DFT-r2SCAN gives GaAu2CaGe (#129) a density of states within about 0.4 eV of the Fermi level of 0.391 states/eV per atom. DFT-HSE06 gives Mn substituting for Co in L10 CoPt (P4/mmm) (25% Mn) (remark: doubtful: the cell isn't fully relaxed) a density of states within about 0.4 eV of the Fermi level of 0.380 states/eV per atom, a spin polarisation near the Fermi level of -46.12 %, a net spin moment of the cell of 12.45 μB and a largest spin moment on one atom of 4.321 μB. r²SCAN+rVV10 gives the Y_Sc defect in Ni4ScAs2 (#136) (sublattice concentration 1/4) a density of states within about 0.4 eV of the Fermi level of 0.702 states/eV per atom. PBEsol+SOC predicts that NiCoFe14 (#139) has a density of states within about 0.4 eV of the Fermi level of 0.945 states/eV per atom, a largest spin moment on one atom of 2.411 μB and a largest orbital moment on one atom, in size of 0.073 μB.